* Ba-Sr-Ca compound BaSr$_{3}$Ca$_{12}$ (P4/mmm): DFT-r2SCAN Ba-site V$_{zz}$ 0.38 ×10²¹ V/m², EFG asymmetry (Ba) 0.00, magnitude of the Ba quadrupole coupling constant 2.19 MHz, highest pure quadrupole resonance frequency of barium 1.09 MHz
* Ca-Ag-Ga compound CaAg$_{2}$Ga (Pnma): DFT-r2SCAN Ga-site V$_{zz}$ 4.87 ×10²¹ V/m², EFG asymmetry (Ga) 0.03, magnitude of the Ga quadrupole coupling constant 20.1 MHz, highest pure quadrupole resonance frequency of gallium 10.1 MHz
* YPd4CuIn2 (R-3m): DFT-r2SCAN Y-site V$_{zz}$ -2.80 ×10²¹ V/m², EFG asymmetry (Y) 0.00, Cu-site V$_{zz}$ -0.55 ×10²¹ V/m², EFG asymmetry (Cu) 0.00, magnitude of the Cu quadrupole coupling constant 2.91 MHz, highest pure quadrupole resonance frequency of copper 1.45 MHz
* LiTlZrSe$_{3}$ (lithium thallium zirconium selenide) (P2$_{1}$/m): r²SCAN+rVV10 Zr-site V$_{zz}$ -2.98 ×10²¹ V/m², EFG asymmetry (Zr) 0.19, magnitude of the Zr quadrupole coupling constant 12.7 MHz, highest pure quadrupole resonance frequency of zirconium 3.78 MHz
* BaCaCu$_{2}$As$_{2}$ (barium calcium copper arsenide) (P$\bar{3}$m1): DFT-r2SCAN Ba-site V$_{zz}$ -8.13 ×10²¹ V/m², EFG asymmetry (Ba) 0.00, magnitude of the Ba quadrupole coupling constant 46.4 MHz, highest pure quadrupole resonance frequency of barium 23.2 MHz, Ca-site V$_{zz}$ -0.20 ×10²¹ V/m², EFG asymmetry (Ca) 0.00
* CaAs2O6 (C2/c): DFT-r2SCAN Ca-site V$_{zz}$ 1.76 ×10²¹ V/m², EFG asymmetry (Ca) 0.82, magnitude of the Ca quadrupole coupling constant 1.74 MHz, highest pure quadrupole resonance frequency of calcium 0.345 MHz
* Ca$_{2}$ZrRuO$_{6}$ (calcium zirconium ruthenium oxide) (P2$_{1}$/c): DFT-r2SCAN Ca-site V$_{zz}$ -2.13 ×10²¹ V/m², EFG asymmetry (Ca) 0.11, magnitude of the Ca quadrupole coupling constant 2.10 MHz, highest pure quadrupole resonance frequency of calcium 0.449 MHz, Zr-site V$_{zz}$ -1.96 ×10²¹ V/m², EFG asymmetry (Zr) 0.88
* arsenic(III) iodide (AsI$_{3}$) (R$\bar{3}$): r²SCAN+rVV10 As-site V$_{zz}$ -2.84 ×10²¹ V/m², EFG asymmetry (As) 0.00, magnitude of the As quadrupole coupling constant 21.3 MHz, highest pure quadrupole resonance frequency of arsenic 10.7 MHz, I-site V$_{zz}$ 61.1 ×10²¹ V/m², EFG asymmetry (I) 0.61
* Sn$_{3}$Se$_{3}$S (Cmcm): r²SCAN+rVV10 S-site V$_{zz}$ -14.3 ×10²¹ V/m², EFG asymmetry (S) 0.29, magnitude of the S quadrupole coupling constant 24.0 MHz, highest pure quadrupole resonance frequency of sulfur 12.1 MHz
* Y$_{5}$Ta$_{2}$O$_{12}$ (yttrium tantalum oxide) (C2/m): DFT-r2SCAN Ta-site V$_{zz}$ -19.2 ×10²¹ V/m², EFG asymmetry (Ta) 0.18, magnitude of the Ta quadrupole coupling constant 1472 MHz, highest pure quadrupole resonance frequency of tantalum 314 MHz
* Ca$_{2}$FeSi$_{2}$ (calcium iron silicide) (C2/m): DFT-r2SCAN Fe-site V$_{zz}$ 1.51 ×10²¹ V/m², EFG asymmetry (Fe) 0.71
* Pb4Zr3TiO12 (I4mm): DFT-r2SCAN Pb-site V$_{zz}$ -9.80 ×10²¹ V/m², EFG asymmetry (Pb) 0.55, Ti-site V$_{zz}$ -0.30 ×10²¹ V/m², EFG asymmetry (Ti) 0.00, magnitude of the Ti quadrupole coupling constant 1.79 MHz, highest pure quadrupole resonance frequency of titanium 0.383 MHz